When ZnNi5 in Cmmm is calculated with PBEsol+DMFT, the electronic heat capacity coefficient γ is 65.22 mJ/(mol K²).
When the MoGe$_{2}$ (0001) surface in P6$_{2}$22 (6.7 Å thin film) is calculated with PBEsol+DMFT, the electronic heat capacity coefficient γ is 7.551 mJ/(mol K²).
When Sc$_{8}$Ge$_{3}$SbTe$_{4}$ in R$\bar{3}$m is calculated with r²SCAN, the energy above hull is 13 meV/atom, the cohesive energy is 4.68 eV/atom, the states at Fermi level is 0.20 per eV per atom, the unenhanced Sommerfeld coefficient is 7.5 mJ/(mol K²), the density is 5.24 g/cm³ and the formation energy with spin-orbit coupling is -1.204 eV/atom.
When Mg$_{15}$Cr in P$\bar{6}$m2 is calculated with r²SCAN, the energy above hull is 34 meV/atom, the cohesive energy is 1.79 eV/atom, the states at Fermi level is 0.34 per eV per atom, the unenhanced Sommerfeld coefficient is 13.0 mJ/(mol K²) and the density is 1.96 g/cm³.
When TaV$_{2}$Rh in P4$_{2}$/mmc is calculated with r²SCAN, the energy above hull is 79 meV/atom, the cohesive energy is 5.97 eV/atom, the states at Fermi level is 0.57 per eV per atom, the unenhanced Sommerfeld coefficient is 5.36 mJ/(mol K²), the density is 10.88 g/cm³ and the formation energy with spin-orbit coupling is -0.290 eV/atom.
We ran r²SCAN on Sr$_{3}$YB$_{24}$ in Pmmm and found that its energy above hull is 0.0 meV/atom, its cohesive energy is 6.16 eV/atom, its states at Fermi level is 0.05 per eV per atom, its unenhanced Sommerfeld coefficient is 3.1 mJ/(mol K²) and its density is 3.53 g/cm³.
We ran r2SCAN, quasi-harmonic to first order, at constant pressure, with the electrons' part, if any on OsB in P-6m2 and found that its heat capacity at constant pressure at 300 K by r2SCAN is 37.2 J/(mol K).
We ran r²SCAN on LaY$_{2}$In$_{2}$ in Cmcm and found that its energy above hull is 108 meV/atom, its cohesive energy is 3.87 eV/atom, its states at Fermi level is 0.94 per eV per atom, its unenhanced Sommerfeld coefficient is 11.15 mJ/(mol K²) and its density is 6.11 g/cm³.
When CaZn$_{4}$Al$_{2}$ in I4/mmm is calculated with r²SCAN, the energy above hull is 113 meV/atom, the cohesive energy is 2.32 eV/atom, the states at Fermi level is 0.37 per eV per atom, the unenhanced Sommerfeld coefficient is 6.16 mJ/(mol K²) and the density is 4.95 g/cm³.
When Nb2FeB2 in Cmmm is calculated with r²SCAN, the energy above hull is 54 meV/atom, the cohesive energy is 6.61 eV/atom, the states at Fermi level is 0.32 per eV per atom, the unenhanced Sommerfeld coefficient is 3.80 mJ/(mol K²) and the density is 7.58 g/cm³.
We ran r²SCAN on Ni$_{2}$NbAl in P6$_{3}$/mmc and found that its energy above hull is 0.0 meV/atom, its cohesive energy is 5.30 eV/atom, its states at Fermi level is 0.51 per eV per atom, its unenhanced Sommerfeld coefficient is 4.84 mJ/(mol K²) and its density is 7.35 g/cm³. As measured, Ni2NbAl (Heusler, Fm-3m) has a Sommerfeld coefficient of 10.948 mJ/(mol K²).
When Sr$_{2}$YSbO$_{6}$ in R$\bar{3}$ is calculated with r²SCAN, the vibrational entropy (50 K) is 22 J/(mol K), the vibrational entropy (100 K) is 71 J/(mol K), the vibrational entropy (200 K) is 164 J/(mol K), the vibrational entropy (298 K) is 238 J/(mol K), the vibrational entropy (600 K) is 392 J/(mol K) and the vibrational entropy (1000 K) is 515 J/(mol K).
We ran r²SCAN on La2CuGa10 in I4/mmm and found that its energy above hull is 0.0 meV/atom, its cohesive energy is 3.58 eV/atom, its states at Fermi level is 0.22 per eV per atom, its unenhanced Sommerfeld coefficient is 6.6 mJ/(mol K²) and its density is 6.88 g/cm³.
We ran r²SCAN on Sc5Rh3 in Cmmm and found that its energy above hull is 103 meV/atom, its cohesive energy is 5.28 eV/atom, its states at Fermi level is 0.34 per eV per atom, its unenhanced Sommerfeld coefficient is 6.48 mJ/(mol K²) and its density is 6.14 g/cm³.
When VMnNi2 in I4/mmm is calculated with r²SCAN, the energy above hull is 29 meV/atom, the cohesive energy is 4.53 eV/atom, the states at Fermi level is 0.47 per eV per atom, the unenhanced Sommerfeld coefficient is 4.40 mJ/(mol K²) and the density is 7.90 g/cm³.
We ran r2SCAN+rVV10 on Sc$_{4}$PCl$_{6}$ in Pbam and found that its energy above hull is 0.0 meV/atom, its cohesive energy is 4.82 eV/atom, its states at Fermi level is 0.24 per eV per atom, its unenhanced Sommerfeld coefficient is 6.1 mJ/(mol K²) and its density is 2.61 g/cm³.
We ran r2SCAN+rVV10 on SiSe$_{2}$F$_{5}$ in C2/m and found that its energy above hull is 56 meV/atom, its cohesive energy is 4.19 eV/atom, its states at Fermi level is 0.11 per eV per atom, its unenhanced Sommerfeld coefficient is 2.00 mJ/(mol K²) and its density is 3.76 g/cm³.
When Ag2Al4CoPt in No. 99 is calculated with PBEsol+DMFT, the electronic heat capacity coefficient γ is 12.816 mJ/(mol K²).
When Ag$_{5}$AuZn$_{2}$ in Pbam is calculated with r²SCAN, the energy above hull is 24 meV/atom, the cohesive energy is 2.64 eV/atom, the states at Fermi level is 0.24 per eV per atom, the unenhanced Sommerfeld coefficient is 4.56 mJ/(mol K²), the density is 10.91 g/cm³ and the formation energy with spin-orbit coupling is -0.057 eV/atom.
When VMo2O6 in P42/mnm is calculated with harmonic phonons in HSE06 (with PBEsol+U's Born charges), the vibrational entropy at 298 K by HSE06 is 144.9 J/(mol K), the harmonic heat capacity at 298 K by HSE06 is 165.6 J/(mol K), the ratio of the lowest phonon gap's upper edge to its lower (1 if there is no gap) by HSE06 is 1.02, the highest phonon at Γ without the LO shift by HSE06 is 872 cm⁻¹, the most imaginary phonon (negative, or 0 if there is none) by HSE06 is 0 cm⁻¹ and the lowest optical phonon at Γ (negative if imaginary) by HSE06 is 135 cm⁻¹.
When Ba$_{2}$MgRh in R3m is calculated with r2SCAN+rVV10, the energy above hull is 88 meV/atom, the cohesive energy is 3.19 eV/atom, the states at Fermi level is 0.66 per eV per atom, the unenhanced Sommerfeld coefficient is 6.28 mJ/(mol K²) and the density is 4.37 g/cm³.
When Pd$_{2}$Al with 1 of 8 Al atoms replaced by Pb is calculated with r²SCAN, the volume change on forming from the elements is -6.76 %, the heat of formation is -0.750 eV/atom and the energy above competing phases is 0.022 eV/atom.
We ran r2SCAN+rVV10 on SnGe$_{4}$Te$_{5}$ in Immm and found that its energy above hull is 51 meV/atom, its cohesive energy is 3.28 eV/atom, its states at Fermi level is 0.007 per eV per atom, its unenhanced Sommerfeld coefficient is 0.16 mJ/(mol K²), its density is 6.37 g/cm³ and its formation energy with spin-orbit coupling is -0.053 eV/atom.
When Y$_{2}$TaNi$_{9}$ in P4/mmm is calculated with r²SCAN, the energy above hull is 116 meV/atom, the cohesive energy is 5.07 eV/atom, the states at Fermi level is 0.23 per eV per atom, the unenhanced Sommerfeld coefficient is 6.5 mJ/(mol K²), the density is 9.26 g/cm³ and the formation energy with spin-orbit coupling is -0.232 eV/atom.